Simulation summary

Compound & Symmetry & Method & Remark & Result & measured \\
\hline
HgMg$_{3}$Te$_{4}$ & P-43m & r²SCAN+rVV10 & - & highest phonon frequency 285 cm-1; highest longitudinal phonon frequency at gamma 285 cm-1; mean phonon frequency 141 cm-1; Debye temperature of the mean phonon frequency 271 K; widest phonon gap 99 cm-1; zero point energy 26.3 meV/atom & - \\
K2AgCaBr5 & Cmc21 & r²SCAN+rVV10 & - & highest phonon frequency 234 cm-1; highest longitudinal phonon frequency at gamma 234 cm-1; mean phonon frequency 101 cm-1; Debye temperature of the mean phonon frequency 193 K; widest phonon gap 7 cm-1; zero point energy 18.8 meV/atom & - \\
In$_{2}$SbAs & I-42d & r²SCAN+rVV10 & may be too low, without LO-TO splitting & highest phonon frequency 218 cm-1 & - \\
AuScGe & F-43m & DFT (r2SCAN) & - & highest phonon frequency 271 cm-1; highest longitudinal phonon frequency at gamma 234 cm-1; mean phonon frequency 161 cm-1; Debye temperature of the mean phonon frequency 309 K; widest phonon gap 46 cm-1; zero point energy 29.9 meV/atom & - \\
CuLi$_{6}$B$_{4}$O$_{10}$ & P-1 & DFT (r2SCAN) & - & highest phonon frequency 1543 cm-1; highest longitudinal phonon frequency at gamma 1539 cm-1; mean phonon frequency 542 cm-1; Debye temperature of the mean phonon frequency 1041 K; widest phonon gap 153 cm-1; zero point energy 100.9 meV/atom & - \\
NbS$_{4}$ & C2/c & r²SCAN+rVV10 & - & highest phonon frequency 541 cm-1; mean phonon frequency 263 cm-1; Debye temperature of the mean phonon frequency 505 K; widest phonon gap 137 cm-1; zero point energy 49.0 meV/atom; isochoric specific heat at 298 K 0.482 J/(g K) & - \\
PdGeSe$_{3}$ & C2/m & r²SCAN+rVV10 & - & highest phonon frequency 312 cm-1; mean phonon frequency 163 cm-1; Debye temperature of the mean phonon frequency 314 K; widest phonon gap 11 cm-1; zero point energy 30.4 meV/atom; isochoric specific heat at 298 K 0.281 J/(g K) & - \\
FeB-type HfSi & - & DFT (r2SCAN) & - & highest phonon frequency 420 cm-1; mean phonon frequency 237 cm-1; Debye temperature of the mean phonon frequency 454 K; widest phonon gap 139 cm-1; zero point energy 44.0 meV/atom; isochoric specific heat at 298 K 0.213 J/(g K) & - \\
CaSb$_{4}$Te$_{7}$ & P-3m1 & r²SCAN+rVV10 & - & highest phonon frequency 228 cm-1; highest longitudinal phonon frequency at gamma 228 cm-1; mean phonon frequency 96 cm-1; Debye temperature of the mean phonon frequency 185 K; widest phonon gap 0 cm-1; zero point energy 17.9 meV/atom & - \\
AlRuCoTi & F-43m & DFT (r2SCAN) & may be too low, without LO-TO splitting & highest phonon frequency 428 cm-1 & - \\
open-framework Si (Si24) & - & DFT (r2SCAN) & - & highest phonon frequency 536 cm-1; mean phonon frequency 330 cm-1; Debye temperature of the mean phonon frequency 632 K; widest phonon gap 0 cm-1; zero point energy 61.3 meV/atom; isochoric specific heat at 298 K 0.707 J/(g K) & Si (phase not stated): Debye temperature = 645 K (low temperature limit) \\
Ba2GaMoO6 & I4/mmm & r²SCAN+U & - & highest phonon frequency 770 cm-1; mean phonon frequency 302 cm-1; Debye temperature of the mean phonon frequency 579 K; widest phonon gap 49 cm-1; zero point energy 56.2 meV/atom; isochoric specific heat at 298 K 0.381 J/(g K) & - \\
K2TiHF7 & P21/m & DFT (r2SCAN) & - & highest phonon frequency 3312 cm-1; highest longitudinal phonon frequency at gamma 3304 cm-1 & - \\
NbInBiO$_{6}$ & P4$_{2}$nm & DFT (r2SCAN) & has imaginary modes; may be too low, without LO-TO splitting & highest phonon frequency 767 cm-1 & - \\
Sm$_{2}$BaO$_{4}$ & Pnma & DFT (r2SCAN) & - & highest phonon frequency 574 cm-1; highest longitudinal phonon frequency at gamma 574 cm-1; mean phonon frequency 253 cm-1; Debye temperature of the mean phonon frequency 484 K; widest phonon gap 32 cm-1; zero point energy 47.0 meV/atom & - \\
V$_{2}$Al$_{2}$O$_{7}$ & C2/c & r²SCAN+U & - & highest phonon frequency 1007 cm-1; highest longitudinal phonon frequency at gamma 1007 cm-1; mean phonon frequency 436 cm-1; Debye temperature of the mean phonon frequency 836 K; widest phonon gap 0 cm-1; zero point energy 81.1 meV/atom & - \\
Mn4P6N12S & I-43m & DFT (r2SCAN) & - & highest phonon frequency 1164 cm-1; mean phonon frequency 540 cm-1; Debye temperature of the mean phonon frequency 1036 K; widest phonon gap 48 cm-1; zero point energy 100.5 meV/atom; isochoric specific heat at 298 K 0.572 J/(g K) & - \\
CaCO$_{3}$ & P321 & DFT (r2SCAN) & - & highest phonon frequency 1560 cm-1; highest longitudinal phonon frequency at gamma 1560 cm-1; mean phonon frequency 542 cm-1; Debye temperature of the mean phonon frequency 1040 K; widest phonon gap 311 cm-1; zero point energy 100.8 meV/atom & CaCO3 (R-3c): Debye temperature = 495 K (298 K, from elastic constants, sound velocities) \\
BiMg$_{2}$SrSb & P3m1 & r²SCAN+rVV10 & - & highest phonon frequency 274 cm-1; highest longitudinal phonon frequency at gamma 257 cm-1; mean phonon frequency 140 cm-1; Debye temperature of the mean phonon frequency 269 K; widest phonon gap 33 cm-1; zero point energy 26.1 meV/atom & - \\
La$_{2}$P$_{3}$N$_{7}$ & C2/c & DFT (r2SCAN) & - & highest phonon frequency 1164 cm-1; highest longitudinal phonon frequency at gamma 1164 cm-1; mean phonon frequency 518 cm-1; Debye temperature of the mean phonon frequency 993 K; widest phonon gap 44 cm-1; zero point energy 96.3 meV/atom & - \\
In$_{2}$Se$_{3}$ & C2/m & r²SCAN+rVV10 & - & highest phonon frequency 220 cm-1; highest longitudinal phonon frequency at gamma 219 cm-1; mean phonon frequency 122 cm-1; Debye temperature of the mean phonon frequency 235 K; widest phonon gap 0 cm-1; zero point energy 22.8 meV/atom & - \\
ZnPr$_{2}$BaS$_{5}$ & I4/mcm & DFT (r2SCAN) & - & highest phonon frequency 396 cm-1; highest longitudinal phonon frequency at gamma 396 cm-1; mean phonon frequency 167 cm-1; Debye temperature of the mean phonon frequency 321 K; widest phonon gap 54 cm-1; zero point energy 31.1 meV/atom & - \\
PdK$_{2}$F$_{6}$ & P-3m1 & DFT (r2SCAN) & - & highest phonon frequency 634 cm-1; highest longitudinal phonon frequency at gamma 634 cm-1; mean phonon frequency 257 cm-1; Debye temperature of the mean phonon frequency 493 K; widest phonon gap 229 cm-1; zero point energy 47.8 meV/atom & - \\
FeZnLa$_{2}$O$_{6}$ & R-3 & r²SCAN+U & may be too low, without LO-TO splitting & highest phonon frequency 627 cm-1 & - \\